DFT results

rhombohedral InBS3 (space group R-3) | r2SCAN+rVV10 | E_form: -0.55 eV atom⁻¹